Calculated properties

optB88-vdW predicts that Co2Ga2Se5 in P-3m1 (at 4.5 GPa) has a magnetic moment of 0.22 μB per atom.

r2SCANh gives cubic hafnium(IV) nitride in I-43d a magnetic moment of 0.00 μB per atom.

PBEsol gives YRh2Si in P6_3/mmc a magnetic moment of 0.00 μB per atom.

r2SCAN gives Li3Mg2USe6 in C2/m a magnetic moment of 0.00 μB per atom.